First-principles data

Ti2MoNbO8 [C222, no. 21] by PBEsol (remark: another spin order may be lower) -> net moment 2.54 μB/formula unit
In3Cu2Gd5 [Cmcm, no. 63] by PBE+U (remark: another spin order may be lower) -> magnetic moment 37.83 μB/formula unit
PdTb15P14 [I4/m, no. 87] by r2SCAN (remark: 4f moments left out) -> net magnetic moment 0.00 μB/formula unit
In2ZrF6 [I41] by PBE -> total spin moment 0.00 μB per formula unit
Ir3RhNi2 [C2/c, no. 15] by r2SCAN -> total spin moment 0.58 μB per formula unit
CsCd(CO3)2 [C2/c] by r2SCAN -> net magnetic moment 1.0 μB/formula unit
LiSn [I213] by r2SCAN -> net moment per formula unit 0.00 μB
ZnCuSrF7 [Pnma, no. 62] by r2SCAN -> magnetic moment per formula unit 0.00 μB